1. Lu3Bi5O12 (I-43m, No. 217): r2SCAN meta-GGA conventional cell volume (80 atoms) 1287 Å³